DFT results

YPdZn<sub>4</sub> in Cmcm
functional: r²SCAN
absorption cross section per unit volume of a small sphere in water from 400 to 700 nm: 22 μm²/μm³
absorption cross section per unit volume of a small sphere in water from 700 to 1350 nm: 3.0 μm²/μm³

ordered Ge<sub>0.875</sub>Si<sub>0.125</sub> in P-4m2, neutral V<sub>Ge</sub> (site 1 of 4), 32-atom cell, Si-rich
functional: LDA
remark: doubtful: it includes the strain energy of another functional's geometry
E<sub>form</sub>: 3.2 eV